When the Yb-Sn compound Yb3Sn5 (space group Cmcm) is calculated with r²SCAN, the imaginary part of the dielectric constant due to interband transitions at 0.5 eV is 70, the imaginary part of the dielectric constant due to interband transitions at 0.75 eV is 67, the imaginary part of the dielectric constant due to interband transitions at 1 eV is 43, the imaginary part of the dielectric constant due to interband transitions at 1.25 eV is 37, the imaginary part of the dielectric constant due to interband transitions at 1.5 eV is 32 and the imaginary part of the dielectric constant due to interband transitions at 2 eV is 28.
We ran r²SCAN on Pd3Ag8 (space group C2/m) and found that its imaginary part of the dielectric constant due to interband transitions at 3 eV is 7.8 and its imaginary part of the dielectric constant due to interband transitions at 5 eV is 3.9.
We ran r²SCAN on Mg3Pd4Ga4 (space group Immm) and found that its imaginary part of the dielectric constant due to interband transitions at 0.5 eV is 107, its imaginary part of the dielectric constant due to interband transitions at 0.75 eV is 78, its imaginary part of the dielectric constant due to interband transitions at 1 eV is 53, its imaginary part of the dielectric constant due to interband transitions at 1.25 eV is 40, its imaginary part of the dielectric constant due to interband transitions at 1.5 eV is 23 and its imaginary part of the dielectric constant due to interband transitions at 2 eV is 16.
We ran r²SCAN on the Y-Sc-Ir compound YSc3Ir2 (space group Pmc21) and found that its imaginary part of the dielectric constant due to interband transitions at 0.5 eV is 55, its imaginary part of the dielectric constant due to interband transitions at 0.75 eV is 36, its imaginary part of the dielectric constant due to interband transitions at 1 eV is 27, its imaginary part of the dielectric constant due to interband transitions at 1.25 eV is 21, its imaginary part of the dielectric constant due to interband transitions at 1.5 eV is 25 and its imaginary part of the dielectric constant due to interband transitions at 2 eV is 16.